First-principles data

indium tribromide (C2/m, monoclinic), absolute temperature 300 K by r2SCAN+rVV10 -> frequency below which phonons contribute 50% of κL in 100 nm grains 34 cm⁻¹, frequency below which phonons contribute 90% of κL in 100 nm grains 84 cm⁻¹
β-tellurium(I) iodide, absolute temperature 600 K by r2SCAN+rVV10 -> frequency below which phonons contribute 50% of κL in 100 nm grains 34 cm⁻¹, frequency below which phonons contribute 90% of κL in 100 nm grains 127 cm⁻¹
YGaO3 (C2/c, monoclinic), absolute temperature 300 K by r²SCAN -> frequency below which phonons contribute 50% of κL in 100 nm grains 81 cm⁻¹, frequency below which phonons contribute 90% of κL in 100 nm grains 228 cm⁻¹
spinel cadmium selenochromite (Fd-3m, cubic), absolute temperature 300 K by r²SCAN -> frequency below which phonons contribute 50% of κL in 100 nm grains 54 cm⁻¹, frequency below which phonons contribute 90% of κL in 100 nm grains 133 cm⁻¹